Mo2Ru3Ni (space group P3m1) | r²SCAN+rVV10 | unit cell volume: 82.00 Å³ | number of formula units Z: 1
HfTiNb2N4 (space group Pmm2) | MACE-MPA-0 (machine-learned potential) | unit cell volume (8 atoms): 85.42 Å³ | volume per atom: 10.68 Å³
Pd8CuSi2 (space group Immm) | PET-MAD-S 1.6 (machine-learned potential) | unit cell volume (22 atoms): 316.2 Å³
Ag3BiSe3 (space group R3c) | GGA-PBE | unit cell volume (hexagonal axes, 42 atoms): 1080 Å³
K3La2YTe6 (space group C2/m) | PET-OMAD-S (machine-learned potential) | unit cell volume: 877.3 Å³ | number of atoms in the cell: 24
Ba2FeTaO6 (space group Fm-3m) | r²SCAN (remark: not the ground state) | unit cell volume: 534.6 Å³ | number of formula units Z: 4
SiO2 (space group P21) | GGA-PBEsol | unit cell volume: 183.4 Å³ | number of atoms in the cell: 12
In3Al2AsSb4 (space group R3m) | PBEsol0+SOC | unit cell volume (hexagonal axes): 910.7 Å³ | number of formula units Z: 3
CaPt2ZnGa (space group P4/nmm) | AM05 | unit cell volume (Z = 2): 180.8 Å³
LuBiH2O2S2 (space group Pm) | r²SCAN | unit cell volume (Z = 1): 128.2 Å³
C12H12CrO6 (space group R3) | PET-OMAD-S+D3(BJ) (machine-learned potential) | unit cell volume (hexagonal axes, 93 atoms): 908.0 Å³
Sc3SeS2 (space group C2/m) | r²SCAN+rVV10 | unit cell volume: 442.1 Å³ | number of formula units Z: 4
Mn2GeS4 (space group I-42m) | PET-OMat-S (machine-learned potential) (remark: doubtful: it relaxed to a cell whose proportions differ from the given one's by over 8%) | unit cell volume (Z = 2): 330.4 Å³
Ca5Hg3 (space group I4/mcm) | r²SCAN | unit cell volume: 981.4 Å³ | number of atoms in the cell: 32
ZnCd2S3 (space group Cmc21) | PET-MAD-S 1.6 (machine-learned potential) | unit cell volume (Z = 4): 557.6 Å³
ε-FeSi (space group P213) | GGA-PBEsol | unit cell volume (8 atoms): 85.54 Å³ | volume per atom: 10.69 Å³